Calculated properties

r²SCAN+rVV10 gives CuGa5Te8 [P-42m, tetragonal] (at a temperature of 300 K) a third- to second-order force ratio F3/F2 in percent at classical thermal displacements of 19, a percentage contribution of four-phonon processes to the scattering of heat-carrying phonons of 8 and a coherence contribution to lattice thermal conductivity in percent of 2.
r²SCAN+rVV10 gives BaIn2Se4 [I422, tetragonal] a me* of 0.35 m0.
r²SCAN+rVV10 predicts that VSn3S7Te [P3m1] has a V/N of 22.9 Å^3/atom.
r2SCAN meta-GGA gives ZnTi4N3 [P6_3/mmc, hexagonal] a phonon-limited resistivity at 300 K along the most conductive direction (r2SCAN) of 60.40 μΩ cm.
r²SCAN+rVV10 gives Tl3Ce3FeSe8 [R-3m] a bandgap calculated with spin–orbit coupling (SOC) of 0.00 eV.
r²SCAN shifted to the HSE06 gap gives SrBiIn2O6 [R3, rhombohedral] a theoretical optical absorption onset relative to Eg of 0.36 eV, a lowest photon energy with direct absorption coefficient α_dir ≥ 10 μm⁻¹ of 1.33 eV, an optical absorption coefficient for vertical transitions at a wavelength of 589 nm of 0.27 per μm and a theoretical maximum power conversion efficiency of a 0.5 μm thick solar cell from direct absorption of 15.8 %.
HSE06 hybrid DFT gives a random alloy of Ag0.5Cu1.5CdSiS4 [Pmn21] a bandgap calculated with spin–orbit coupling (SOC) of 2.25 eV and a theoretical band-gap bowing of 0.22 eV.
r2SCAN meta-GGA predicts that Pd2SnSi [P2_1/m, monoclinic] has a V/N of 17.4 Å^3/atom.